Calculated properties

We ran r²SCAN on CaMgN12 (space group F222) and found that its conventional cell volume (Z = 4) is 675.9 Å³ and its volume per atom is 12.07 Å³.